[r²SCAN] Zn2SiTe4 [I-4]: cell volume V (Z = 2) = 416.2 Å³